Simulation summary

According to PET-OMat-S (machine-learned potential), Sc3Si (space group P63/mmc) has a unit cell volume of 159.4 Å³ and a number of atoms in the cell of 8.